Ta3WRe4 in Im-3m by GGA-PBE -> unit cell volume 259.2 Å³, number of atoms in the cell 16
TiVRu2 in Fm-3m by GGA-PBEsol -> cell volume (Z = 4) 217.3 Å³